First-principles data

crystal; symmetry; case; theory; remark; result
Ag2ScF6; Pnnm; -; HSE; -; sizes of the largest moments within atomic spheres (Ag) 0.34 μB
Sc6NiSe2; P-62m; -; r²SCAN; -; "unscreened plasma energy of free electrons 2.22 eV; least unscreened plasma energy over polarisations 1.39 eV; lowest plasmon 10.03 eV; plasmonic quality −ε1/ε2 at 633 nm 0.07; sunlight absorbed by an opaque piece 48 %; daylight through a 10 nm film 34 %"
Sn6TeSe3S2; C2/m; -; r2SCAN+rVV10; metallic, and in good metals electrons carry most of the heat; "bulk over shear modulus 1.89; longitudinal sound speed 3.41 km/s; transverse sound speed 1.90 km/s; mean sound speed 2.12 km/s; Debye temperature 209 K; minimum lattice thermal conductivity 0.44 W/(m K)"
Ag2HfCl6; P-31m; two-dimensional structure, number of layers: 4; r2SCAN+D3(BJ); -; cleavage energy 0.20 J/m²